Simulation summary

GeNi$_3$V$_2$ (P6$_3$/mmc); r2SCAN meta-GGA; modulus of rigidity 103 GPa; Young's modulus (Y) 263 GPa; Poisson coefficient 0.28; density ρ 8.01 g/cc; bulk modulus B 199 GPa; universal anisotropy index A^U 0.10
MgAg6Ga2 (C2/m); r2SCAN meta-GGA; modulus of rigidity 20.4 GPa; Young's modulus (Y) 56.9 GPa; Poisson coefficient 0.39; density ρ 8.77 g/cc; bulk modulus B 89.7 GPa; universal anisotropy index A^U 5.3